r²SCAN predicts that NbZn3N4 (P-43m, #215) has a cell volume of 98.72 Å³ and a number of atoms in the cell of 8.
TPSS predicts that indium(III) antimonide-I has a cell volume of 287.1 Å³ and a number of formula units Z of 4.
r2SCAN+U predicts that SnPtFeO6 (P42nm, #102) has a cell volume of 202.0 Å³, a number of atoms in the cell of 18 and a volume per atom of 11.22 Å³.
r2SCAN+rVV10 predicts that zinc-blende GaSb (F-43m) has a cell volume (8 atoms) of 228.3 Å³.